compound	symmetry	method	relative volume increase due to zero-point motion [% of volume]	average atomic volume at 300 K [Å3/atom]	crystal density (300 K) [g/cm^3]	static bulk modulus B0 [GPa]	modulus of hydrostatic compression at a temperature of 0 K [GPa]	modulus of hydrostatic compression at a temperature of 300 K [GPa]
Co3Pt5	P4/mmm	DFT (r2SCAN)	0.36	14.00	17.08	234	230	222